DFT results

[r²SCAN+rVV10] Pd8ReSe15 (No. 1): magnetic moment per formula unit = 0.00 μB
[r²SCAN] USc2Rh5B2 (P4/mbm) (remark: the magnetic order is undecided): magnetic moment per formula unit = 1.76 μB
[r²SCAN] ZrMn3Rh4Ga2 (R-3m): magnetic moment per formula unit = 5.42 μB
[PBE] β-NaFeO2 (remark: in its own antiferromagnetic order): magnetic moment per formula unit = 0.00 μB
[r²SCAN+U+rVV10] NaCuCl3 (No. 2): magnetic moment per formula unit = 0.00 μB
[BEEF-vdW] FeRhAl2 (No. 123): magnetic moment per formula unit = 0.31 μB
[r²SCAN] Ru2P2SeS (No. 4): magnetic moment per formula unit = 0.00 μB
[optB86b-vdW] LuCo3 (R-3m): magnetic moment per formula unit = 3.59 μB
[HSE06] GaSiS (No. 166): magnetic moment per formula unit = 0.00 μB
[HSE06] ThCr2Si2-type TbFe2Ge2 (No. 139) (remark: doubtful: the run may have ended in a false, metastable or unconverged electronic or spin state): magnetic moment per formula unit = 11.31 μB
[r²SCAN] K2Na4AlO3 (P-1): magnetic moment per formula unit = 0.00 μB
[r²SCAN] NiNb2N4 (No. 12): magnetic moment per formula unit = 0.00 μB
[r²SCAN] GaSbO4 (No. 65): magnetic moment per formula unit = 0.00 μB
[r²SCAN] CaBe13 (Fm-3c): magnetic moment per formula unit = 0.00 μB
[LDA] Ce2CuO4 (No. 139) (remark: another spin order may be lower): magnetic moment per formula unit = 1.07 μB
[rev-vdW-DF2] In2MnHgF6 (No. 225) (remark: another spin order may be lower): magnetic moment per formula unit = 3.00 μB
[PBEsol] Ca4Cu (No. 63): magnetic moment per formula unit = 0.00 μB
[r²SCAN+rVV10] Fe2PtPd (I4/mmm) (remark: another spin order may be lower): magnetic moment per formula unit = 6.99 μB
[PBEsol+SOC] Cs2KMoF6 (No. 225): magnetic moment per formula unit = 2.99 μB
[r²SCAN] BaRhO3 (No. 166): magnetic moment per formula unit = 1.0 μB
[r²SCAN] Mn4Si3 (No. 220): magnetic moment per formula unit = 11.74 μB
[r²SCAN] chalcopyrite MgSiAs2 (I-42d): magnetic moment per formula unit = 0.00 μB
[PBE] Zr5B6H4 (R-3m): magnetic moment per formula unit = 0.00 μB
[vdW-DF-cx] NbSeCl (R3m): magnetic moment per formula unit = 0.00 μB
[r²SCAN+rVV10] CaYOF3 (No. 129): magnetic moment per formula unit = 0.00 μB
[PBEsol] CaCu2O4 (No. 68): magnetic moment per formula unit = 0.00 μB
[r²SCAN+D4] PNF2 (No. 36): magnetic moment per formula unit = 0.00 μB
[r²SCAN+U] Sr2CuTaO6 (No. 225): magnetic moment per formula unit = 0.00 μB
[r²SCAN+U] Zn2NiWO6 (No. 14): magnetic moment per formula unit = 0.00 μB
[r²SCAN+rVV10] Tl2TiBr6 (P4/mnc): magnetic moment per formula unit = 0.00 μB
[r²SCAN+rVV10] MoBr2F (No. 59): magnetic moment per formula unit = 2.0 μB
[r²SCAN] Mn2PtAl (No. 139): magnetic moment per formula unit = 0.00 μB